First-principles data

GGA-PBEsol run on Al₂Ti₂O₇ (C2/c), +1.5% uniaxial strain along [001] finished: hole mass (harmonic mean over directions) = 2.345 m_e, energy relative to the unstrained cell = 0.902 meV/atom, uniaxial stress, positive in tension = 1.505 GPa
HSE run on Sr₃EuRhO₆ (11-20) (R-3c), terminated by 2 Sr over 2 O, from the bulk band edges finished: surface ionization energy = 3.8 eV
HSE run on MnNi₂Zn₄ (R-3m) finished: density of states within about 0.2 eV of the Fermi level = 0.207 states/eV per atom, spin polarisation near the Fermi level = 2.43 %, largest spin moment on one atom = 4.242 μB
r²SCAN run on La₂V₂N₅ (P1) finished: energy above hull = 11 meV/atom, cohesive energy = 6.01 eV/atom, density = 6.01 g/cm³
GGA-PBEsol run on Co₅Ir (P4/mmm), -0.5% biaxial strain in the (001) plane finished: volume = 11 Å³/atom
LDA run on SrGe₂Se₃ (P-3m1) finished: calculated smallest direct gap = 0.698 eV
vdW-DF2 run on YCl₃ (C2/m) finished: formation energy = -2.6 eV/atom [measured: formation enthalpy -1000 kJ/mol (single crystal, 298 K)]
r2SCAN + SOC run on Cr₂Ni₆Ir (Fmmm) finished: orbital moments (spins along b, Cr) = 0.028 μB
HSE06 + SOC run on Zn₃In₂S₆ (P3m1), hole transport finished: Seebeck coefficient at 300 K (doping 1e+18 per cm³) = 511 μV/K, Seebeck coefficient at 300 K (doping 1e+19 per cm³) = 317 μV/K, Seebeck coefficient at 300 K (doping 1e+20 per cm³) = 145 μV/K, Seebeck coefficient at 300 K (doping 1e+21 per cm³) = 11 μV/K
r²SCAN run on K2AlRhSeS3 (Cm), 2 + 2 superlattice finished: hole mass (harmonic mean over directions) = 1.285 m_e
r²SCAN run on PbSnO3 (Imma) finished: magnetic moment = 0.0 μB/atom
r2SCAN+rVV10 run on Cs3La2PuTe6 (C2/m) finished: mean Bader charge (Cs) = 0.76 e, mean Bader charge (La) = 1.76 e, mean Bader charge (Pu) = 1.64 e, mean Bader charge (Te) = -1.24 e